At the PBEsol level, Rh3Al in P4/mbm, No. 127 shows a conventional cell volume (8 atoms) of 108.1 Å³.
At the r2SCAN+rVV10 level, Rb3BiO3 in P213, No. 198 shows a conventional cell volume of 654.9 Å³, a number of formula units Z of 4 and a volume per atom of 23.39 Å³.
According to r2SCAN, YNb2O6 in Pmc21 has a conventional cell volume of 234.2 Å³ and a number of atoms in the cell of 18.
According to MACE-MPA-0 (machine-learned potential), yttrium orthoniobate in P4/nbm, No. 125 has a conventional cell volume (Z = 2) of 152.2 Å³ and a volume per atom of 12.68 Å³.
At the r2SCAN level, silicon(IV) oxide in Pna21, No. 33 shows a conventional cell volume of 176.8 Å³, a number of formula units Z of 4 and a volume per atom of 14.73 Å³.
According to PET-OMat-S (machine-learned potential), In2GaAlP4 in Cm, No. 8 has a conventional cell volume of 376.1 Å³, a number of formula units Z of 2 and a volume per atom of 23.51 Å³.
At the r2SCAN level, WZr2TiN4 in Pmm2 shows a conventional cell volume of 86.43 Å³ and a number of atoms in the cell of 8.
According to PBEsol, YGa4BN6 in P3m1, No. 156 has a conventional cell volume of 137.3 Å³ and a number of formula units Z of 1.
At the r2SCAN level, Ta2MoN5 in C2, No. 5 shows a conventional cell volume of 401.3 Å³ and a number of atoms in the cell of 32.
At the r2SCAN level, Sr2YOsO6 in P21/c shows a conventional cell volume (20 atoms) of 275.8 Å³ and a volume per atom of 13.79 Å³.
According to SOGGA, RbLuS2 in P63/mmc, No. 194 has a conventional cell volume (8 atoms) of 200.2 Å³ and a volume per atom of 25.02 Å³.
At the PBEsol level, reedmergnerite (NaSi3BO8) shows a conventional cell volume of 298.2 Å³ and a number of atoms in the cell of 26.